DFT results

At the HSE06+SOC level, β-dipotassium ditelluride in No. 194 shows an intrinsic thermopower at 600 K with a scattering rate proportional to the density of states of -593 uV/K and an intrinsic thermopower at 900 K with a scattering rate proportional to the density of states of -462 uV/K.

At the HSE06+SOC level, BaYCuTe$_3$ in No. 63 shows an intrinsic thermopower at 600 K with a scattering rate proportional to the density of states of 77 uV/K and an intrinsic thermopower at 900 K with a scattering rate proportional to the density of states of -45 uV/K.

According to r2SCAN+SOC, Ba$_2$LaSnS$_5$ in No. 36 (remark: The undoped crystal's own electrons and holes change the coefficient by 10 μV/K or more up to 10²¹ per cm³ at 300 K, up to 10²¹ at 600 K and up to 10²¹ at 900 K, and the second set's often at heavier doping and lower temperature too. Those values, of which some even have their sign reversed, hang on the overlap, and on giving electrons and holes the same relaxation time. r2SCAN can close a real gap. HSE06 gives these bands no gap) has an intrinsic thermopower at 300 K with a scattering rate proportional to the density of states of 5 uV/K, an intrinsic thermopower at 600 K with a scattering rate proportional to the density of states of 8 uV/K and an intrinsic thermopower at 900 K with a scattering rate proportional to the density of states of 12 uV/K.

At the HSE06+SOC level, MgZn$_2$As$_2$ in No. 164 shows an intrinsic thermopower at 300 K with a scattering rate proportional to the density of states of -703 uV/K, an intrinsic thermopower at 600 K with a scattering rate proportional to the density of states of -421 uV/K and an intrinsic thermopower at 900 K with a scattering rate proportional to the density of states of -307 uV/K.

At the r2SCAN+SOC level, HgCd4S5 in R3m (remark: The undoped crystal's own electrons and holes change the coefficient by 10 μV/K or more up to 10¹⁸ per cm³ at 900 K, and the second set's often at heavier doping and lower temperature too. Those values hang on the gap, and on giving electrons and holes the same relaxation time. r2SCAN usually makes a gap too narrow. HSE06 gives these bands a gap of 1.54 eV) shows an intrinsic thermopower at 600 K with a scattering rate proportional to the density of states of -767 uV/K and an intrinsic thermopower at 900 K with a scattering rate proportional to the density of states of -507 uV/K.

At the HSE06+SOC level, zinc tin diarsenide in No. 115 shows an intrinsic thermopower at 300 K with a scattering rate proportional to the density of states of -708 uV/K, an intrinsic thermopower at 600 K with a scattering rate proportional to the density of states of -355 uV/K and an intrinsic thermopower at 900 K with a scattering rate proportional to the density of states of -240 uV/K.

At the r2SCAN+SOC level, osmium digermanide in No. 12 (remark: The undoped crystal's own electrons and holes change the coefficient by 10 μV/K or more up to 10²⁰ per cm³ at 300 K, up to 10²⁰ at 600 K and up to 10²¹ at 900 K, and the second set's often at heavier doping and lower temperature too. Those values hang on the overlap, and on giving electrons and holes the same relaxation time. HSE06 gives these bands a gap of 0.22 eV) shows an intrinsic thermopower at 300 K with a scattering rate proportional to the density of states of 33 uV/K, an intrinsic thermopower at 600 K with a scattering rate proportional to the density of states of 30 uV/K and an intrinsic thermopower at 900 K with a scattering rate proportional to the density of states of 42 uV/K.

According to r2SCAN+SOC, Au$_2$O(SeO$_3$)$_2$ in No. 32 (remark: The undoped crystal's own electrons and holes change the coefficient by 10 μV/K or more up to 10¹⁸ per cm³ at 900 K, and the second set's often at heavier doping and lower temperature too. Those values hang on the gap, and on giving electrons and holes the same relaxation time. r2SCAN usually makes a gap too narrow. HSE06 gives these bands a gap of 3.03 eV; The holes are so heavy that they may hop rather than move in bands, which the calculation assumes) has an intrinsic thermopower at 900 K with a scattering rate proportional to the density of states of -943 uV/K.